compound & symmetry & method & volume of the unit cell [Å³] & number of atoms in the cell & volume per atom [Å³] \\
\hline
CuAl$_5$O$_8$ & F-43m & MACE-MPA-0 (machine-learned potential) & 534.8 & 56 & 9.550 \\